Simulation summary

triclinic C6H15F4NS [P-1]
functional: HSE06 hybrid DFT
theoretical band gap: 5.25 eV

orthorhombic AgGaS2 (silver gallium sulfide) [Pmc21], (130) face
functional: r2SCAN meta-GGA
surface energy γ: 0.35 J/m^2

Ca6MgIn3 [P21/m]
functional: r2SCAN meta-GGA
average QTAIM charge of Ca: 1.21 e
average QTAIM charge of Mg: -1.58 e
average QTAIM charge of In: -1.90 e

hexahydroborite (Ca[B(OH)4]2·2H2O)
functional: r²SCAN+rVV10
energy separation ΔE to the next valence band: 0.00 eV

monoclinic BaSrAu4Ag2Zn4 [C2/m], at 6 GPa
functional: r2SCAN meta-GGA
remark: without LO-TO splitting
highest phonon wavenumber at q = 0 (without LO–TO splitting): 198 cm⁻¹

cubic MgTaRuIr [F-43m]
functional: r2SCAN meta-GGA
nearest-neighbour bond length d(Mg–Ir): 2.70 Å
nearest-neighbour bond length d(Mg–Ru): 2.70 Å
nearest-neighbour bond length d(Ta–Ru): 2.70 Å

orthorhombic Y2ScInN4 [Cmmm], -2% uniaxial strain along [010]
functional: GGA-PBEsol
theoretical direct band gap: 0.666 eV

hexagonal W3Co2Al3 [P-62m], -1.2% biaxial strain in the (11-20) plane
functional: HISS
theoretical band gap: 0.00 eV

triclinic Li2Cu5Si4O14 [P-1]
functional: r²SCAN+U
theoretical direct band gap: 2.44 eV

LaAs2 [P21/c]
functional: HSE06+SOC
conductivity-to-relaxation-time ratio (undoped, most conductive direction, 300 K): 0.0025 ×10¹⁸ per Ω m s
conductivity-to-relaxation-time ratio (undoped, most conductive direction, 600 K): 0.25 ×10¹⁸ per Ω m s
conductivity-to-relaxation-time ratio (undoped, most conductive direction, 900 K): 1.4 ×10¹⁸ per Ω m s
relaxation-time-normalized conductivity at 300 K (undoped, second-highest principal value): 0.0018 ×10¹⁸ per Ω m s
relaxation-time-normalized conductivity at 600 K (undoped, second-highest principal value): 0.18 ×10¹⁸ per Ω m s
relaxation-time-normalized conductivity at 900 K (undoped, second-highest principal value): 1.1 ×10¹⁸ per Ω m s

orthorhombic PbUO4 (lead uranate) [Pbcm], bismuth on the lead site
functional: r²SCAN with HSE06 band edges
remark: further charges may be stable
no. of unpaired e⁻ (charge +1): 0.00
no. of unpaired e⁻ (charge 0): 1

amorphous Ge28Sn8Te64
functional: r²SCAN+rVV10
remark: a learned potential made the glass; this method failed its lab check; its conductivities tend to be low
κ at 300 K in the Allen-Feldman model: 0.150 W/(m·K)
thermal diffusivity α at 300 K: 0.124 mm²/s

monoclinic La4N2Se3 [C2/c]
functional: r²SCAN+rVV10
elastic constant C44: 29.7 GPa
elastic constant C55: 35.2 GPa
elastic constant C66: 33.9 GPa
elastic constant C15: -3.3 GPa
elastic constant C25: 8.7 GPa
elastic constant C35: 12.7 GPa

rhombohedral Mg3RuO6 [R-3], manganese on the ruthenium site (site 2 of 2), 1 in 4
functional: HSE06 hybrid DFT
electron spin polarization in an energy window around EF: 97.34 %
total spin magnetic moment of the cell: 7 Bohr magnetons
maximum spin magnetic moment on a single atom: 2.806 Bohr magnetons

monoclinic Ca5Si2N6 [C2/m], carbon on the nitrogen site, site 4i at 0.36 0 0.07
functional: r²SCAN with HSE06 band edges
(+1/0) thermodynamic transition level above the valence band edge: 0.34 eV
(+1/0) thermodynamic transition level below the conduction band edge: 3.38 eV
(0/−1) thermodynamic transition level above the valence band edge: 1.49 eV
(0/−1) thermodynamic transition level below the conduction band edge: 2.23 eV

tetragonal TaWN [P4/nmm]
functional: r2SCAN meta-GGA
shear modulus μ: 192 GPa
E-modulus: 485 GPa

trigonal BaInGaF6 [P3m1], tin on the indium site, in the growth that favours it most
functional: r²SCAN with HSE06 band edges
remark: further charges may be stable
formation energy in the +1 charge state with the Fermi level at the valence band maximum: -1.29 eV
formation energy in the 0 charge state with the Fermi level at the valence band maximum: 2.18 eV
formation energy in the -1 charge state with the Fermi level at the valence band maximum: 4.70 eV

tetragonal BaIn2O4 [I41/amd]
functional: r²SCAN+D3(BJ)-ATM
remark: doubtful
mh* (harmonic average over directions): 4.417 m_0

monoclinic NiPdTe3 [Pm]
functional: r2SCAN meta-GGA
width of the hyperbolic frequency range: 0.00 eV
mean imaginary dielectric constant ε₂ due to interband transitions at wavelengths of 800 to 2500 nm: 51

BaLaAs2S6 [P21/c]
functional: r²SCAN+rVV10
elastic constant C46: 0.7 GPa

tetragonal TiIrRhIn [I-4m2], +1% biaxial strain in the (001) plane
functional: optB88-vdW
average volume per atom: 16.2 A^3/atom

tetragonal Cr6MnFe [P4/mmm]
functional: r2SCAN meta-GGA
Im ε_inter at ħω = 3 eV: 24
Im ε_inter at ħω = 5 eV: 12

trigonal SnGeTe3 [P-31m], two-dimensional (2D) nanosheet, 2 layers
functional: r²SCAN+rVV10
cleaving energy: 0.34 J/m^2

monoclinic ScZr3N [P21/c]
functional: r2SCAN meta-GGA
spontaneous magnetization: 0.088 T
DOS spin polarization at EF: -21 %

tetragonal CuIrTaO6 [P42nm]
functional: r2SCAN meta-GGA
me* in the ab plane: 2.1 m_0
electron mass parallel to the c-axis: 3.0 m_0

La4Sn2O [I4/mmm]
functional: r2SCAN meta-GGA
ΔEf: -1.49 eV/atom

orthorhombic MgHg2Se2S [Cmc21]
functional: r²SCAN+SOC
split-off energy Δso: 0.20 eV
energy separation of the spin-split valence bands: 0.00 meV
linear-in-k valence-band spin-splitting parameter: 0.17 eV Å
CB spin splitting: 0.00 meV
coefficient α of the linear-in-k spin splitting in the conduction band: 0.09 eV Å

tetragonal zirconia-structured ZrO2(101)–Mo(110) interface
functional: r²SCAN+rVV10 with HSE06 band edges
electron injection barrier: 1.55 eV

monoclinic Pd3CuTe [P21/m]
functional: r2SCAN meta-GGA
worst-axis ρ0λ: 24.1 ×10⁻¹⁶ Ω m²

cubic Rb2NaHgF6 [Fm-3m], cadmium on the mercury site, 1 in 4
functional: MACE-MPA-0 (machine-learned potential)
ΔE_sub: -2.20 eV

trigonal TiTaCSe2 [P3m1]
functional: HSE06+D3(BJ)
theoretical band gap: 0.00 eV

Ta2CSb2 [R-3m]
functional: r²SCAN+rVV10
remark: elastically unstable
elastic constant C11: 185 GPa
elastic constant C12: 80.4 GPa
elastic constant C13: 18.4 GPa
elastic constant C33: 60.0 GPa
elastic constant C44: -1.5 GPa
elastic constant C14: -1.0 GPa